Computed values

1. monoclinic MgK₂P₂S₆ in P2₁/c: r2SCAN+rVV10 volume 25 Å³ per atom